* langasite-type CTAS, at a temperature of 300 K: DFT (r2SCAN) frequency at which the normalised accumulated lattice thermal conductivity reaches 50% 118 cm⁻¹, frequency at which the normalised accumulated lattice thermal conductivity reaches 90% 479 cm⁻¹
* tetragonal B2CS (I-42d, #122), at a temperature of 300 K: DFT (r2SCAN) frequency at which the normalised accumulated lattice thermal conductivity reaches 50% 202 cm⁻¹, frequency at which the normalised accumulated lattice thermal conductivity reaches 90% 405 cm⁻¹
* trigonal lanthanum scandium borate, at a temperature of 600 K: DFT (r2SCAN) frequency at which the normalised accumulated lattice thermal conductivity reaches 50% 114 cm⁻¹, frequency at which the normalised accumulated lattice thermal conductivity reaches 90% 415 cm⁻¹
* monoclinic PtNb2Se2S4 (C2/m, #12), at a temperature of 600 K: r²SCAN+rVV10 frequency at which the normalised accumulated lattice thermal conductivity reaches 50% 48 cm⁻¹, frequency at which the normalised accumulated lattice thermal conductivity reaches 90% 172 cm⁻¹
* monoclinic TiGd2O5 (P21/c, #14), at a temperature of 600 K: DFT (r2SCAN) frequency at which the normalised accumulated lattice thermal conductivity reaches 50% 41 cm⁻¹, frequency at which the normalised accumulated lattice thermal conductivity reaches 90% 223 cm⁻¹
* C15 Co2Nb, at a temperature of 300 K: DFT (r2SCAN) frequency at which the normalised accumulated lattice thermal conductivity reaches 50% 119 cm⁻¹, frequency at which the normalised accumulated lattice thermal conductivity reaches 90% 218 cm⁻¹
* orthorhombic MnSrBaSe3 (Pnma, #62), at a temperature of 300 K: r²SCAN+rVV10 frequency at which the normalised accumulated lattice thermal conductivity reaches 50% 42 cm⁻¹, frequency at which the normalised accumulated lattice thermal conductivity reaches 90% 103 cm⁻¹
* tetragonal MgTe (magnesium telluride) (P42/mnm, #136), at a temperature of 300 K: r²SCAN+rVV10 frequency at which the normalised accumulated lattice thermal conductivity reaches 50% 37 cm⁻¹, frequency at which the normalised accumulated lattice thermal conductivity reaches 90% 80 cm⁻¹